Calculated properties

Calculations on a C interstitial (C_i) in amorphous Al-N (50 at.% N, balance Al) with DFT-HSE06 (remark: this method failed its lab check in oxides; a learned potential made the glass; often metastable) yield a standard deviation of the thermodynamic transition level ε(+3/+2) with respect to the VBM, over sites of 0.43 eV and a standard deviation of the thermodynamic transition level ε(-2/-3) with respect to the VBM, over sites of 0.77 eV.
With r²SCAN+rVV10, we obtain for AlInN2(010) [Pmc21] [wurtzite (10-10)] deposited on AlGaN2(100) [Pmc21] [wurtzite (11-20)] an ideal work of separation (W_sep) of 1.84 J/m2, a shortest interatomic distance across the interface of 1.60 Å and an interface dipole Δ of 0.106 eV.
Calculations on Hf4CuC2S in P-6m2 with DFT-PBEsol (remark: without LO-TO splitting) yield an ω_max(Γ) of 585 cm-1.
With DFT-r2SCAN, we obtain for CaAg2Ga4 in C2/m an ε′(633 nm) of -10 and an absorptive part ε_2 of the complex permittivity for 633 nm light of 25.
With r²SCAN+rVV10 with HSE06 band edges, we obtain for lanthanum aluminate (0001) [R-3c] covered by iron platinum (101) [P4/mmm], lattice match 2 (remark: this method failed a lab check: a barrier's change between two metals on one substrate) an electron injection barrier of 1.18 eV and a hole injection barrier of 4.06 eV.
With r²SCAN+SOC, we obtain for the (100) SrPdAuSn2 surface in P4/nmm (slab thickness = 9.3 Å) (remark: doubtful: it includes the strain energy of another functional's geometry) a γ_surf of 0.77 J/m2.
With DFT-r2SCAN, we obtain for CoIr2Ge4 in C2/m a bulk elastic modulus of 136 GPa.
With DFT-HSE06, we obtain for CaZnMnF6 in P-31c a calculated band gap of 5.17 eV.
Calculations on SrPtV2O8 in P-3m1 with r²SCAN shifted to the HSE06 gap yield a refractive index extrapolated to infinite wavelength of 2.13, an electronic part of the relative permittivity (ε_el) of 4.52, an index of refraction n for 589 nm light of 2.22, a zero-frequency electronic birefringence Δn(0) of 0.006, a birefringence (λ = 589 nm) of 0.041 and an Abbe number of 16.
With DFT-r2SCAN, we obtain for HfV4S8 in P63/mmc an electron effective mass m_n* (density of states) of 6.1 m_e, a conduction band effective density of states N_c at 300 K of 3.8e+20 cm⁻³, a gap to the next-higher conduction band in the same spin channel of 0.00 eV, a hole effective mass m_p* of 2.4 m_e, a density-of-states mass m_d* for holes of 2.4 m_e and a N_v at 300 K of 9.4e+19 cm⁻³.
With DFT-r2SCAN, we obtain for MgFeAl4 in Pmma a modulus of rigidity (G) of 48.4 GPa, a Young's modulus E of 121 GPa, a Poisson's ratio of 0.25, a mass per unit volume of 3.25 g/cc, a K of 76.1 GPa and a universal elastic anisotropy (A_U) of 3.7.
Calculations on SrRhF6 in R-3 with vdW-DF-cx yield a calculated band gap of 0.00 eV.